Calculated properties

Y4PN3 [Pm-3m] was studied in SevenNet-l3i5 (machine-learned potential), where its unit cell volume (Z = 1) equals 135.8 Å³.
Within r2SCAN+rVV10, Tl2S [P31m] is found to have a unit cell volume (9 atoms) of 260.5 Å³.